r2SCAN gives Fe8Co2Ge [C2/m] an electrons per atom (filled shells, Ge 4p) of 3.3 and a band centre from the Fermi level (filled shells, Ge 4p) of -4.61 eV.

r2SCAN gives LaRhPdGa2 [P4/nmm, #129] an electrons per atom (filled shells, Pd 4d) of 9.2, a band centre from the Fermi level (filled shells, Pd 4d) of -3.55 eV, an electrons per atom (filled shells, Ga 4s) of 1.2, a band centre from the Fermi level (filled shells, Ga 4s) of -6.69 eV, an electrons per atom (filled shells, Ga 4p) of 2.0 and a band centre from the Fermi level (filled shells, Ga 4p) of -2.81 eV.

r2SCAN+rVV10 predicts that Na3PaPu2Te6 [C2/m, #12] has an electrons per atom (filled shells, Te 5s) of 1.6, a band centre from the Fermi level (filled shells, Te 5s) of -11.39 eV, an electrons per atom (filled shells, Te 5p) of 4.6 and a band centre from the Fermi level (filled shells, Te 5p) of -2.99 eV.

r2SCAN+rVV10 gives Pd4SnSb12 [Im-3, #204] an electrons per atom (filled shells, Pd 4d) of 9.2, a band centre from the Fermi level (filled shells, Pd 4d) of -4.18 eV, an electrons per atom (filled shells, Sn 5s) of 1.9, a band centre from the Fermi level (filled shells, Sn 5s) of -6.67 eV, an electrons per atom (filled shells, Sn 5p) of 2.1 and a band centre from the Fermi level (filled shells, Sn 5p) of -2.72 eV.

r2SCAN predicts that Sc4Mg3Zr [P4/mmm, #123] has an electrons per atom (filled shells, Sc 3d) of 2.0, a band centre from the Fermi level (filled shells, Sc 3d) of -0.98 eV, an electrons per atom (filled shells, Zr 4d) of 3.3 and a band centre from the Fermi level (filled shells, Zr 4d) of -1.11 eV.

r2SCAN gives CaRh3Ge2 [P6/mmm, #191] an electrons per atom (filled shells, Rh 4d) of 8.5, a band centre from the Fermi level (filled shells, Rh 4d) of -2.54 eV, an electrons per atom (filled shells, Ge 4s) of 1.4, a band centre from the Fermi level (filled shells, Ge 4s) of -9.50 eV, an electrons per atom (filled shells, Ge 4p) of 2.8 and a band centre from the Fermi level (filled shells, Ge 4p) of -3.93 eV.

r2SCAN+rVV10 predicts that TlGaTe2 [I4/mcm, #140] has an electrons per atom (filled shells, Tl 6s) of 1.9, a band centre from the valence band top (filled shells, Tl 6s) of -4.93 eV, an electrons per atom (filled shells, Tl 6p) of 1.1, an electrons per atom (filled shells, Ga 4s) of 1.2, a band centre from the valence band top (filled shells, Ga 4s) of -6.72 eV and an electrons per atom (filled shells, Ga 4p) of 1.8.

r2SCAN+rVV10 gives C20H23N3O6S2 [P1, #1] an electrons per atom (filled shells, N 2p) of 2.4, a band centre from the valence band top (filled shells, N 2p) of -7.13 eV, an electrons per atom (filled shells, S 3p) of 2.6 and a band centre from the valence band top (filled shells, S 3p) of -5.04 eV.

r2SCAN predicts that pyrite-type PdN2 [Pa-3, #205] has an electrons per atom (filled shells, Pd 4d) of 8.8, a band centre from the Fermi level (filled shells, Pd 4d) of -2.83 eV, an electrons per atom (filled shells, N 2p) of 3.3 and a band centre from the Fermi level (filled shells, N 2p) of -6.67 eV.

r2SCAN+rVV10 predicts that FrLiMgTe2 [I-4m2, #119] has an electrons per atom (filled shells, Te 5s) of 1.8, a band centre from the valence band top (filled shells, Te 5s) of -9.74 eV, an electrons per atom (filled shells, Te 5p) of 5.3 and a band centre from the valence band top (filled shells, Te 5p) of -1.14 eV.

r2SCAN gives Cu4CrTe4 [I-42m, #121] an electrons per atom (filled shells, Te 5p) of 4.6 and a band centre from the Fermi level (filled shells, Te 5p) of -3.23 eV.

r2SCAN+rVV10 predicts that C6H6O6U [Pnnm, #58] has an electrons per atom (filled shells, C 2p) of 2.6, a band centre from the valence band top (filled shells, C 2p) of -3.78 eV, an electrons per atom (filled shells, O 2p) of 4.5 and a band centre from the valence band top (filled shells, O 2p) of -2.60 eV.